Simulation summary

## Ba2H3NSe6 [P-62m]
PET-MAD-S 1.6+D3(BJ) (machine-learned potential) results
unit-cell volume (Z = 1): 285.2 Å³

## PtBiTe [P213]
GGA-PBE results
unit-cell volume: 309.9 Å³
number of atoms in the cell: 12
volume per atom: 25.83 Å³

## ReAl₂ [P6₃/mmc]
r²SCAN results
unit-cell volume: 98.01 Å³
number of atoms in the cell: 6
volume per atom: 16.34 Å³

## MgCdSe₂ [Pna2₁]
r2SCAN+rVV10 results
unit-cell volume: 434.9 Å³
number of atoms in the cell: 16

## LiCoCrO₄ [Imma]
HSE results
unit-cell volume (28 atoms): 259.6 Å³

## C14 GdRu₂
r2SCAN0 results
unit-cell volume: 216.5 Å³
number of formula units Z: 4
volume per atom: 18.04 Å³

## ZnTe [F-43m]
GGA-PBEsol results
unit-cell volume: 223.5 Å³
number of formula units Z: 4

## Zr₃VTe₈ [R-3m]
r2SCAN+D3(BJ) results
unit-cell volume (hexagonal axes): 1101 Å³
number of formula units Z: 3
volume per atom: 30.58 Å³